crystal & space group & functional & remark & result \\
\hline
orthorhombic barium hafnium selenide (BaHfSe$_{3}$) & #62 & r2SCANh & - & volume of the unit cell (Z = 4) 551.4 Å³ \\
RbBi2 & Fd-3m & r2SCAN+D3(BJ) & - & unit-cell volume 876.2 Å³; number of formula units Z 8 \\
AlN & Fm-3m & optB88-vdW & - & conventional cell volume 67.10 Å³; number of atoms in the cell 8; volume per atom 8.388 Å³ \\
monoclinic As$_{3}$PTe$_{6}$ & #6 & rVV10 & - & unit cell volume 295.8 Å³; number of formula units Z 1; volume per atom 29.58 Å³ \\
Ba5AuZn4 & P4/mmm & r2SCAN+SOC & - & unit cell volume 333.4 Å³; number of formula units Z 1 \\
orthorhombic nickel oxide (Ni$_{3}$O$_{2}$) & #63 & DFT-PBEsol & doubtful & cell volume V (20 atoms) 197.3 Å³ \\
cubic perovskite SrNbO3 & Pm-3m & DFT-r2SCAN & - & cell volume V (5 atoms) 65.87 Å³; volume per atom 13.17 Å³ \\
Ta2Nb2TiMoN6 & P-6 & DFT-r2SCAN & - & unit cell volume 133.6 Å³; number of formula units Z 1 \\
tetragonal Pt-Al compound Pt$_{3}$Al & #140 & DFT-r2SCAN & - & volume of the conventional unit cell (16 atoms) 236.0 Å³ \\
tetragonal zinc cobalt fluoride (Zn$_{2}$CoF$_{6}$) & #136 & r2SCAN+U+rVV10 & - & cell volume 206.3 Å³; number of atoms in the cell 18 \\
Ruddlesden–Popper Sr$_{3}$V$_{2}$O$_{7}$ & - & r2SCAN+U+rVV10 & - & cell volume V 299.5 Å³; number of formula units Z 2 \\
cubic Sr-Ga-Sn compound Sr$_{11}$Ga$_{4}$Sn$_{3}$ & #225 & DFT-r2SCAN & - & cell volume (Z = 8) 5103 Å³ \\
monoclinic In$_{2}$Ga$_{3}$As$_{4}$Sb & #8 & DFT (LDA) & - & volume of the unit cell (20 atoms) 507.0 Å³; volume per atom 25.35 Å³ \\
tetragonal Li$_{2}$Al$_{2}$SiGe & #115 & DFT (LDA) & - & volume of the conventional unit cell 100.8 Å³; number of formula units Z 1; volume per atom 16.81 Å³ \\
rock-salt RbCl & - & r2SCAN+D4 & - & unit cell volume (8 atoms) 286.2 Å³ \\
Y4Au3Cd & P4/mmm & PET-MAD-S 1.6 (machine-learned potential) & - & conventional cell volume 191.1 Å³; number of formula units Z 1 \\
triclinic C$_{6}$H$_{10}$Cl$_{4}$N$_{4}$Pt & #2 & r2SCAN+D3(BJ) & - & cell volume 307.5 Å³; number of atoms in the cell 25 \\
LiMgOF & P4/mmm & DFT-r2SCAN & - & unit cell volume (Z = 1) 35.12 Å³ \\
tetragonal Pt-Ni compound Pt$_{2}$Ni$_{3}$ & #139 & DFT-PBEsol & - & volume of the unit cell (10 atoms) 123.9 Å³ \\
bcc Fe & #229 & LAK & - & unit cell volume 25.03 Å³; number of atoms in the cell 2 \\
orthorhombic Ti-Mo-Pt compound TiMo$_{8}$Pt & #51 & DFT-PBE & - & unit cell volume (20 atoms) 315.8 Å³ \\
tetragonal manganese niobium nitride (MnNbN) & #129 & DFT-PBEsol & - & unit-cell volume 64.62 Å³; number of atoms in the cell 6; volume per atom 10.77 Å³ \\
BaZnIn & C2/m & DFT-PBEsol & - & conventional cell volume (12 atoms) 331.4 Å³ \\
trigonal GaAl$_{5}$P$_{3}$As$_{3}$ & #156 & PET-OMat-S (machine-learned potential) & - & cell volume (Z = 1) 266.2 Å³; volume per atom 22.18 Å³ \\